crystal; space group; functional; theoretical energy band gap [eV]
LaIrIn2; Cmcm; HSE06 hybrid DFT; 0.0